Calculated properties

Ta2CSe (Imm2) / PET-OMat-S (machine-learned potential) / unit cell volume (Z = 2) 117.2 Å³
SrMg2Ge (No. 131) / r²SCAN / unit cell volume (Z = 2) 235.3 Å³ / volume per atom 29.41 Å³
Ta2O3I4 (No. 12) / r2SCAN+rVV10 / unit cell volume 491.9 Å³ / number of formula units Z 2
CaAgCuSi2 (No. 119) / PBEsol / unit cell volume 171.7 Å³ / number of formula units Z 2
Pt3RhTe5 (P-3m1) / r2SCAN+rVV10 / unit cell volume (18 atoms) 419.2 Å³
V9Ir (C2/m) / r2SCAN+SOC / unit cell volume 264.5 Å³ / number of atoms in the cell 20
BaCuF5 (No. 71) / r²SCAN / unit cell volume 191.9 Å³ / number of atoms in the cell 14
Li4InVO6 (No. 8) / PET-OMAD-S+D3(BJ) (machine-learned potential) / unit cell volume 266.0 Å³ / number of formula units Z 2
Al2Ga2SnO8 (No. 12) / MACE-MPA-0 (machine-learned potential) / unit cell volume (26 atoms) 300.6 Å³
NaBePdBr5 (No. 6) / r2SCAN+rVV10 / unit cell volume 211.4 Å³ / number of formula units Z 1
SnGeSi (No. 12) / GFN1-xTB (tight binding) / unit cell volume (Z = 4) 308.0 Å³
TiVSi4 (No. 38) / PET-OMat-S (machine-learned potential) / unit cell volume (12 atoms) 164.8 Å³ / volume per atom 13.73 Å³
RhPt5Cu4 (No. 123) / PET-OMat-S (machine-learned potential) / unit cell volume 140.2 Å³ / number of atoms in the cell 10 / volume per atom 14.02 Å³
Y4CoAg (No. 15) / MACE-MPA-0 (machine-learned potential) / unit cell volume 620.7 Å³ / number of atoms in the cell 24 / volume per atom 25.86 Å³
Sr2ZrTiN4 (No. 99) / PET-MAD-S 1.6 (machine-learned potential) / unit cell volume (8 atoms) 126.4 Å³ / volume per atom 15.80 Å³
Ba2ScTaO6 (No. 12) / r²SCAN / unit cell volume 280.6 Å³ / number of atoms in the cell 20
Na2LaScSeS3 (Pm) / r2SCAN+SOC / unit cell volume 188.9 Å³ / number of formula units Z 1
Li7Nb7O8S6 (No. 143) / r²SCAN / unit cell volume 357.6 Å³ / number of formula units Z 1
Ba3Mg4Ag2 (No. 140) / r2SCAN+rVV10 / unit cell volume 1212 Å³ / number of atoms in the cell 36
Ga2Al2Sb3P7 (No. 44) / HSE06 / unit cell volume (28 atoms) 658.2 Å³ / volume per atom 23.51 Å³
PbBi2HfO6 (No. 146) / LDA / unit cell volume (hexagonal axes) 459.0 Å³ / number of atoms in the cell 30
PdP2 (No. 15) / PBE / unit cell volume 205.2 Å³ / number of atoms in the cell 12 / volume per atom 17.10 Å³
ZnMn2Se4 (No. 227) / MACE-MPA-0 (machine-learned potential) / unit cell volume (Z = 8) 1220 Å³ / volume per atom 21.78 Å³
GaAlTe3 (Cmc21) / HSE06+D3(BJ) / unit cell volume 548.4 Å³ / number of atoms in the cell 20
zinc-blende GaSb (F-43m) / r²SCAN / unit cell volume (8 atoms) 231.1 Å³
GaSnBr3 (No. 148) / optB86b-vdW / unit cell volume (hexagonal axes, 30 atoms) 1041 Å³
RbNaY2Te4 (No. 166) / r²SCAN / unit cell volume (hexagonal axes, 24 atoms) 831.1 Å³
CaSb2 (No. 12) / r2SCAN+rVV10 / unit cell volume (12 atoms) 368.5 Å³
La2OSe2 (No. 36) / r2SCAN+rVV10 / unit cell volume (20 atoms) 499.8 Å³
Cu12(NO4)(PO4)3 (No. 156) / r2SCANh / unit cell volume (32 atoms) 354.2 Å³
Cd3S2Se (No. 119) / r²SCAN / unit cell volume (12 atoms) 317.9 Å³
MgCuZn (No. 194) / r2SCAN+rVV10 / unit cell volume (6 atoms) 89.04 Å³